Simulation summary

r2SCAN+U gives monoclinic La<sub>2</sub>TiVO<sub>6</sub> (P2<sub>1</sub>/c, #14) (at 300 K) a frequency below which heat is carried in 100 nm grains (50%) of 65 cm-1 and a frequency below which heat is carried in 100 nm grains (90%) of 247 cm-1. r2SCAN predicts that tetragonal SrLa<sub>2</sub>Ta<sub>2</sub>N<sub>6</sub> (I4/mmm, #139) (at 300 K) has a median speed (heat carriers along the best direction) of 2.4 km/s and a median lifetime (heat carriers along the best direction) of 6.3 ps.